Simulation summary

DFT (r2SCAN) predicts that Sr4Zn6F19 [I23] has a states at the Fermi level of 0.070 per eV per atom.
DFT-PBEsol gives Ta4ZnGaC2 [P-6m2] a formation energy of -0.5 eV per atom.
hybrid DFT (HSE06) gives CuIn2PSe2 [I-4m2] a volume of 25 Å³ per atom.
HISS+SOC gives In5AsSb4 [I-4m2] a calculated band gap of 0.2 eV.
r2SCAN with HSE06 band edges gives Cu_Zn in thortveitite-type Zn2P2O7 a unpaired electrons (charge +1) of 0.00, a unpaired electrons (charge 0) of 1 and a unpaired electrons (charge -1) of 0.00.
DFT (r2SCAN) gives a (10-11)-oriented surface of Ni3Cu [R-3m] (Cu termination above Ni) a work function of 4.7 eV.
r2SCAN+U predicts that MnCr2TeO8 [Cmmm] (calculated at 600 K) has a frequency below which heat is carried in 100 nm grains (50%) of 140 cm-1 and a frequency below which heat is carried in 100 nm grains (90%) of 340 cm-1.
r2SCAN+rVV10 predicts that monolayer MoSSe (S side down) contacted by TaN(110) has a unrelaxed work of separation of 1.828 J/m², a spacing of 2.469 Å, a work function of the contact of 4.332 eV and a change of vacuum level on adding the sheet of -0.031 eV.
DFT (r2SCAN) gives La4Ga2O9 [P21/c] a rms displacement at 298 K (O, a) of 0.097 Å, a rms displacement at 298 K (O, b) of 0.093 Å and a rms displacement at 298 K (O, c) of 0.102 Å.
r2SCAN+rVV10 gives Nb2PdSe2S4 [C2/m] a states at the Fermi level of 0.16 per eV per atom.
DFT (r2SCAN) gives CaPt2In7 [I4/mmm] a density of 8.85 g/cm³, an energy above competing phases of 5 meV/atom, a cohesive energy of 3.56 eV/atom and a states at Fermi level of 0.30 per eV per atom.
r2SCAN+rVV10 predicts that ordered Sr0.625Ca0.375Te [R-3m] (calculated at 600 K) has a cubic forces at classical thermal displacements percent of harmonic of 28 and a four phonon percent of heat carrying phonons scattering of 18.
DFT (r2SCAN) gives ZrTa2C3 [P-3m1] a redness a* less yellowness b* of 3.5.
r2SCAN with spin–orbit coupling gives electrons in BN [P63/mmc] a Seebeck coefficient at 300 K (doping 1e+18 per cm³) of -556 μV/K, a Seebeck coefficient at 300 K (doping 1e+19 per cm³) of -359 μV/K, a Seebeck coefficient at 300 K (doping 1e+20 per cm³) of -173 μV/K and a Seebeck coefficient at 300 K (doping 1e+21 per cm³) of -50 μV/K.
DFT-PBEsol predicts that a (102)-oriented surface of Nb2CoOsSn2 [I-42d] (without spin polarization) has a work function of 4.3 eV.
r2SCAN+D3(BJ) predicts that a two-dimensional (2D) nanosheet of gamma-H4NI (1-layer) has a mean electron effective mass of 0.52 electron masses.